DFT results

YGa₅Al (space group P4/mmm) / r2SCAN meta-GGA / atomic volume 19.4 Å³ per atom
Ta2W9Mo (space group P-3m1), -1.6% biaxial strain in the (11-20) plane / GGA-PBEsol / atomic volume 15.6 Å³ per atom